Simulation summary

Compound  Symmetry  Case  Functional  Result
Ag₂MgGeS₄  I-4  at 300 K  r2SCAN  force from third-order IFCs as % of that from second-order IFCs at classical thermal displacements 22; % of heat-carrying phonon scattering from 4ph processes 31; tunnelling contribution as a percentage of thermal conductivity 22
Zr₅N₆  C2/m  -  r²SCAN+rVV10  ΔHf -1.90 eV/atom
β-In0.25Ga1.75O3/β-Al1.25In0.5Ga0.25O3 on β-Al0.25In0.5Ga1.25O3(−201)  -  -  a dielectric-dependent hybrid+SOC  conduction band offset (β-Al₁.₂₅In₀.₅Ga₀.₂₅O₃ relative to β-In₀.₂₅Ga₁.₇₅O₃) 0.714 eV; calculated bandgap of β-In₀.₂₅Ga₁.₇₅O₃ 4.60 eV; calculated bandgap of β-Al₁.₂₅In₀.₅Ga₀.₂₅O₃ 5.48 eV
tetragonal barium tungstate  -  Ge atom occupying a W lattice site (Ge_W), 12.5% Ge  OFR2  net spin magnetisation per cell 2.002 μ_B; maximum atom-resolved spin moment 0.379 μ_B